We ran PBEsol on CaF6Mn in Fm-3m, cubic and found that its unit cell volume (32 atoms) is 530.6 Å³. We ran r2SCAN on ilmenite O3SnTi and found that its unit cell volume (hexagonal axes) is 483.0 Å³, its number of formula units Z is 6 and its volume per atom is 16.10 Å³.